First-principles data

## hcp Ba (P63/mmc), (0001) surface, 3.6 Å film
DFT-LDA results
vacuum work function: 2.50 eV
experiment: Ba (Im-3m): work function = 2.5 eV (value at 0 K)

## HfZrN2 (R-3m, no. 166), (10-11) facet, terminated by N over Hf
r²SCAN results
vacuum work function: 3.49 eV